{"formula": "La4ZnIn2", "sg": "R-3m, rhombohedral", "xc": "DFT-r2SCAN", "shear modulus μ [GPa]": 13.8, "elastic modulus (E) [GPa]": 37.1, "Poisson ratio": 0.34, "density ρ [g/cm³]": 6.09, "bulk modulus of elasticity [GPa]": 39.9, "universal elastic anisotropy index": 0.36}
{"formula": "TlScSe2", "sg": "R-3m", "xc": "DFT-r2SCAN", "volume [Å³/atom]": 26.1}
{"formula": "Ag2ZnSnS4", "sg": "I-42m", "case": "+0.5% biaxial strain in the (001) plane", "xc": "evGW@r²SCAN", "theoretical direct gap E_g,dir [eV]": 1.400}
{"formula": "Hf2Rh3Al", "sg": "P-3m1, trigonal", "xc": "DFT-r2SCAN", "zz component of the Al electric-field-gradient tensor in its principal axis system [×10²¹ V/m²]": -0.58, "EFG asymmetry parameter η at the Al site": 0.00, "Al quadrupolar coupling magnitude [MHz]": 2.04, "frequency of the uppermost Al NQR line [MHz]": 0.612}
{"formula": "Pa-3 PtAs2(100) on Cmc21 Sr2Nb2O7(010)", "xc": "r²SCAN+rVV10", "work of separation W_sep [J m-2]": 0.364, "closest atomic contact across the interface [Å]": 1.90, "interface dipole potential [eV]": 1.13}
{"formula": "TaV2W2Si10", "sg": "P6222, hexagonal", "xc": "DFT-r2SCAN", "compression modulus [GPa]": 207}
{"formula": "β-Al0.5In0.5GaO3/β-Al0.75Ga1.25O3 on β-Ga2O3(001)", "xc": "a dielectric-dependent hybrid + SOC", "conduction band step from β-Al0.5In0.5GaO3 to β-Al0.75Ga1.25O3 [eV]": 0.661, "theoretical bandgap of β-Al0.5In0.5GaO3 [eV]": 4.815, "theoretical bandgap of β-Al0.75Ga1.25O3 [eV]": 5.714}
{"formula": "Ti8VSb2", "sg": "Immm, orthorhombic", "xc": "DFT-r2SCAN", "heat of formation [eV atom⁻¹]": -0.25}
{"formula": "Hf2Zr2Al3", "sg": "P6/mmm, hexagonal", "xc": "DFT (LDA)", "remark": "doubtful: it includes the strain energy of another functional's geometry", "heat of formation [eV atom⁻¹]": -0.42}
{"formula": "YMg2Si2", "sg": "P4/mmm, tetragonal", "xc": "DFT-r2SCAN", "imaginary part of the interband dielectric function at 0.5 eV": 36, "imaginary part of the interband dielectric function at 0.75 eV": 26, "imaginary part of the interband dielectric function at 1 eV": 22, "imaginary part of the interband dielectric function at 1.25 eV": 16, "imaginary part of the interband dielectric function at 1.5 eV": 15, "imaginary part of the interband dielectric function at 2 eV": 19}
{"formula": "BiGaCrO5", "sg": "C2/c", "xc": "r²SCAN+U", "volume [Å³/atom]": 12.1}
{"formula": "orthorhombic AlGaN2 (100) [wurtzite (11-20)] with a tetragonal AlGaAs2 (112) [zincblende (110)] overlayer", "xc": "r²SCAN+rVV10", "work of separation W_sep [J m-2]": 1.34, "closest atomic contact across the interface [Å]": 1.88, "interface dipole potential [eV]": 0.105}
{"formula": "Cs2CdZrS4", "sg": "Fddd, orthorhombic", "xc": "r²SCAN+rVV10", "E_hull [meV atom⁻¹]": 77, "E_coh [eV atom⁻¹]": 4.10, "density ρ [g/cm³]": 3.69}
{"formula": "Sc2HfN2", "sg": "R-3m, rhombohedral", "xc": "DFT-r2SCAN", "heat of formation [eV atom⁻¹]": -1.68}
{"formula": "alpha-Bi2Mo3O12", "case": "vacant oxygen site (VO), site 4e at 0.3 0.03 0.91", "xc": "DFT-HSE06", "remark": "further charges may be stable", "E(2+/+) - E_VBM [eV]": 2.33, "E_CBM - E(2+/+) [eV]": 1.36}
{"formula": "wurtzite BeO", "case": "fluorine incorporated on the oxygen sublattice next to fluorine incorporated on the oxygen sublattice (FO–FO)", "xc": "DFT-r2SCAN", "binding energy of the complex (F_O• + F_O• ⇌ (F_O-F_O)••, energy released on pairing) [eV]": -0.73, "binding energy of the complex (F_O′ + F_O• ⇌ (F_O-F_O)×, energy released on pairing) [eV]": 1.44, "binding energy of the complex (F_O′ + F_O′ ⇌ (F_O-F_O)′′, energy released on pairing) [eV]": 0.64}
{"formula": "Sc2Mo3Si4", "sg": "Pnma, orthorhombic", "case": "mobile holes (h⁺)", "xc": "r²SCAN + SOC", "remark": "The undoped crystal's own electrons and holes change the coefficient by 10 μV/K or more up to 10²¹ per cm³ at 300 K, up to 10²¹ at 600 K and up to 10²¹ at 900 K, and the second set's often at heavier doping and lower temperature too. Those values, of which some even have their sign reversed, hang on the overlap, and on giving electrons and holes the same relaxation time. HSE06 gives these bands no gap", "S (900 K, doping 1e+18 cm⁻³) [μV K⁻¹]": -14, "S (900 K, doping 1e+19 cm⁻³) [μV K⁻¹]": -14, "S (900 K, doping 1e+20 cm⁻³) [μV K⁻¹]": -11, "S (900 K, doping 1e+21 cm⁻³) [μV K⁻¹]": 17}
{"formula": "W2MoNi", "sg": "Fm-3m, cubic", "case": "on the lattice of Ti2MoNi", "xc": "DFT-HSE06", "largest on-site spin moment [μ_B]": 0.000}
{"formula": "GaIrTeO6", "sg": "P42nm, tetragonal", "xc": "DFT-HSE06", "volume [Å³/atom]": 10.7}
{"formula": "Sr2CdTeO6", "sg": "P21/c", "xc": "DFT-r2SCAN", "compression modulus [GPa]": 129}
{"formula": "Y3Fe4Ni2Ge6", "sg": "I4/mmm, tetragonal", "case": "double counting: fixed, bands: pbesol, kelvin: 600", "xc": "PBEsol+DMFT at 600 K with a fixed double counting", "relative DMFT spectral weight of the magnetic ions at the poorer gap edge (taken as 0 for no gap or a gap set by a wide band) [%]": 0.00}
{"formula": "CrSiO3", "sg": "C2/c", "xc": "r²SCAN+U", "density ρ [g/cm³]": 3.69}
{"formula": "Cu2O", "sg": "Imma", "xc": "r²SCAN + SOC", "remark": "The undoped crystal's own electrons and holes change the coefficient by 10 μV/K or more up to 10²⁰ per cm³ at 300 K, up to 10²¹ at 600 K and up to 10²¹ at 900 K, and the second set's often at heavier doping and lower temperature too. Those values, of which some even have their sign reversed, hang on the overlap, and on giving electrons and holes the same relaxation time. r2SCAN can close a real gap. HSE06 gives these bands a gap of 0.80 eV", "σ_c/τ (undoped, 300 K) [×10¹⁸ per Ω m s]": 0.37, "σ_c/τ (undoped, 600 K) [×10¹⁸ per Ω m s]": 1.1, "σ_c/τ (undoped, 900 K) [×10¹⁸ per Ω m s]": 2.3}
{"formula": "Ca5Ga2Sb6", "sg": "Pbam", "xc": "r²SCAN+rVV10", "mean Ca Bader volume [Å^3]": 14.9, "mean Ga Bader volume [Å^3]": 20.7, "mean Sb Bader volume [Å^3]": 42.9}